First-principles data

* SrGeS2 (Pm): hybrid DFT (HSE06) electronic permittivity 7.44, refractive index 2.73, birefringence 0.543, reflectance below the gap 0.215, electronic polarisability 15.3 Å³ per formula unit
* Ta2TeO8 (C2/m, No. 12): hybrid DFT (HSE06) electronic permittivity 3.49, refractive index 1.87, birefringence 0.203, reflectance below the gap 0.092, electronic polarisability 17.4 Å³ per formula unit
* CsLi2BS3 (Pnma, No. 62): hybrid DFT (HSE06) electronic permittivity 3.37, refractive index 1.83, birefringence 0.107, reflectance below the gap 0.087, electronic polarisability 17.0 Å³ per formula unit
* KLi6IrO6 (R-3m): hybrid DFT (HSE06) electronic permittivity 3.73, refractive index 1.93, birefringence 0.029, reflectance below the gap 0.101, electronic polarisability 15.5 Å³ per formula unit
* RbK2TbV2O8 (P-3m1): DFT (r2SCAN) electronic permittivity 3.17, ionic permittivity 7.18, refractive index 1.78, birefringence 0.017, reflectance below the gap 0.079, electronic polarisability 23.5 Å³ per formula unit
* AgZn3InS5 (P1, No. 1): DFT (r2SCAN) electronic permittivity 5.78, ionic permittivity 3.10, refractive index 2.40, birefringence 0.021, reflectance below the gap 0.170, electronic polarisability 31.5 Å³ per formula unit; vs measured: AgZn3InS5 (phase not stated): refractive index 2.34 (at 1064 nm, along c, 298 K)
* WMoSe2S2 (P-3m1, No. 164): hybrid DFT (HSE06) electronic permittivity 11.4, refractive index 3.38, birefringence 1.382, reflectance below the gap 0.295, electronic polarisability 21.5 Å³ per formula unit
* Sr6SbP3 (P21/m, No. 11): hybrid DFT (HSE06) electronic permittivity 6.51, refractive index 2.55, birefringence 0.045, reflectance below the gap 0.191, electronic polarisability 52.5 Å³ per formula unit